Computed values

Hf4CuIn (space group P4/mmm) by r²SCAN => lightness (L*) 79, a* coordinate in CIELAB color space -1, CIELAB yellow-blue coordinate b* 1, C* (CIELAB color) 1